With PBEsol+SOC, we obtain for trigonal Eu2GeN2O2 (space group P-3m1, no. 164) (remark: another spin order may be lower) a total magnetic moment of 11.92 μB per formula unit. With PBEsol, we obtain for orthorhombic MgPt4Ni2Pd2 (space group Imm2, no. 44) (remark: another spin order may be lower) a net magnetisation per formula unit of 1.34 Bohr magnetons. Calculations on monoclinic Ba3CaMoO7 (space group P2_1, no. 4) with r2SCAN yield a total spin moment of 0.00 μB per formula unit. With r2SCAN+rVV10, we obtain for orthorhombic ThSc3Sb4 (space group Cmmm, no. 65) a total magnetic moment of 0.00 μB/formula unit. With optB86b-vdW+U, we obtain for ScTiBiAlO6 (space group R3) (remark: another spin order may be lower) a net moment per formula unit of 0.89 μB. With r2SCAN, we obtain for V3CrC4 (space group Pm-3m) a total spin moment of 1.86 μB per formula unit. With r2SCAN, we obtain for Pt2In2Al (space group P-3m1) a total spin moment of 0.00 μB/formula unit. With r2SCAN, we obtain for Ba6Si (space group P-62m) a total spin moment of 0.00 μB/formula unit.